First-principles data

r2SCAN+rVV10 gives Y4Bi2AsTe (P2/m) an optical dielectric constant (real part, 633 nm) of 9.1 and an imaginary part of the relative permittivity at 633 nm of 9.2.
r²SCAN gives HfTa2Fe3 (P4/mmm) an optical dielectric constant (real part, 633 nm) of 5.9 and an imaginary part of the relative permittivity at 633 nm of 23.
r²SCAN gives Hf2IrAl3 (P63/mmc) an optical dielectric constant (real part, 633 nm) of 2.2 and an imaginary part of the relative permittivity at 633 nm of 21.
r²SCAN gives Pd5PtSn4 (Immm) an optical dielectric constant (real part, 633 nm) of -0.35 and an imaginary part of the relative permittivity at 633 nm of 18.
r²SCAN predicts that Zr3Zn2In (P4/mmm) has an optical dielectric constant (real part, 633 nm) of 0.74 and an imaginary part of the relative permittivity at 633 nm of 18.
r²SCAN gives PrPtAl (Pnma) an optical dielectric constant (real part, 633 nm) of -2.6 and an imaginary part of the relative permittivity at 633 nm of 16.
r²SCAN predicts that Ca6Pd5In (Immm) has an optical dielectric constant (real part, 633 nm) of -11 and an imaginary part of the relative permittivity at 633 nm of 7.9.
r²SCAN gives Ni2IrPd (R-3m) an optical dielectric constant (real part, 633 nm) of -19 and an imaginary part of the relative permittivity at 633 nm of 25.
r²SCAN predicts that Ca5Mg2 (R-3m) has an optical dielectric constant (real part, 633 nm) of -8.5 and an imaginary part of the relative permittivity at 633 nm of 4.8.
r²SCAN predicts that Nb4CP2 (P-62m) has an optical dielectric constant (real part, 633 nm) of 4.2 and an imaginary part of the relative permittivity at 633 nm of 25.
r²SCAN predicts that ScAuSi (P-62m) has an optical dielectric constant (real part, 633 nm) of 8.7 and an imaginary part of the relative permittivity at 633 nm of 19.
r²SCAN predicts that Ba2Au4Ge3Bi (P-4m2) has an optical dielectric constant (real part, 633 nm) of -1.3 and an imaginary part of the relative permittivity at 633 nm of 11.